First-principles data

thallium bismuth oxide TlBiO2 (P2/c, monoclinic); DFT-HSE06; calculated minimum direct energy gap 1.76 eV